Computed values

Rb3B6O10Cl (space group R3m, rhombohedral)
functional: r²SCAN
occupation n_3p per Cl atom: 5.8
occupied Cl 3p band center relative to the valence band maximum: -0.16 eV

FeCu3 (space group P-6m2, hexagonal)
functional: r²SCAN
occupation n_3d per Fe atom: 6.8
DOS-weighted average of E − E_F over occupied Fe 3d states: -2.79 eV
occupation n_3d per Cu atom: 9.8
DOS-weighted average of E − E_F over occupied Cu 3d states: -3.04 eV

Cs2BeHfS4 (space group Fddd, orthorhombic)
functional: r²SCAN+rVV10
occupation n_5p per Cs atom: 6.0
occupied Cs 5p band center relative to the valence band maximum: -7.62 eV
occupation n_5d per Hf atom: 2.8
occupation n_3p per S atom: 4.7
occupied S 3p band center relative to the valence band maximum: -1.61 eV

Na2RaAs4 (space group C2/c, monoclinic)
functional: r²SCAN+rVV10
occupation n_4s per As atom: 1.7
occupied As 4s band center relative to the valence band maximum: -10.81 eV
occupation n_4p per As atom: 3.9
occupied As 4p band center relative to the valence band maximum: -2.92 eV

In4Se3S (space group Pmn21)
functional: r²SCAN+rVV10
occupation n_5s per In atom: 1.4
occupied In 5s band center relative to the valence band maximum: -4.11 eV
occupation n_5p per In atom: 1.3
occupation n_4p per Se atom: 4.5
occupied Se 4p band center relative to the valence band maximum: -2.66 eV
occupation n_3p per S atom: 4.7

MnGeF6 (space group Fm-3m, cubic)
functional: r²SCAN+U
occupation n_3d per Mn atom: 5.1
occupied Mn 3d band center relative to the valence band maximum: -1.49 eV
occupation n_4s per Ge atom: 0.5
occupied Ge 4s band center relative to the valence band maximum: -9.38 eV
occupation n_4p per Ge atom: 0.7
occupied Ge 4p band center relative to the valence band maximum: -6.44 eV

BiScTe3 (space group R3m, rhombohedral)
functional: r²SCAN+rVV10
occupation n_6s per Bi atom: 2.0
occupied Bi 6s band center relative to the valence band maximum: -11.22 eV
occupation n_6p per Bi atom: 2.6
occupation n_3d per Sc atom: 1.7
occupied Sc 3d band center relative to the valence band maximum: -2.16 eV
occupation n_5s per Te atom: 1.8

Rb2PuO5 (space group P4/mmm)
functional: r²SCAN
occupation n_2p per O atom: 4.5
DOS-weighted average of E − E_F over occupied O 2p states: -2.43 eV

HfCuSn2 (space group P4/nmm, tetragonal)
functional: r²SCAN
occupation n_5d per Hf atom: 3.3
DOS-weighted average of E − E_F over occupied Hf 5d states: -2.33 eV
occupation n_3d per Cu atom: 9.7
DOS-weighted average of E − E_F over occupied Cu 3d states: -3.42 eV
occupation n_5s per Sn atom: 1.4
DOS-weighted average of E − E_F over occupied Sn 5s states: -7.82 eV

Y4B3C4 (space group P-1, triclinic)
functional: r²SCAN
occupation n_4d per Y atom: 1.8
occupation n_2p per B atom: 2.4
occupation n_2p per C atom: 3.4
DOS-weighted average of E − E_F over occupied C 2p states: -3.14 eV

RbAgCaCl4 (space group P2_1/m, monoclinic)
functional: r²SCAN+rVV10
occupation n_4p per Rb atom: 6.0
occupied Rb 4p band center relative to the valence band maximum: -9.40 eV
occupation n_4d per Ag atom: 9.9
occupied Ag 4d band center relative to the valence band maximum: -1.64 eV
occupation n_3p per Cl atom: 5.7
occupied Cl 3p band center relative to the valence band maximum: -2.10 eV

Ba3CoMn2O9 (space group C2/m, monoclinic)
functional: r²SCAN+U
occupation n_5p per Ba atom: 5.9
occupied Ba 5p band center relative to the valence band maximum: -10.49 eV
occupation n_3d per Co atom: 6.9
occupied Co 3d band center relative to the valence band maximum: -3.53 eV
occupation n_3d per Mn atom: 4.8
occupied Mn 3d band center relative to the valence band maximum: -3.79 eV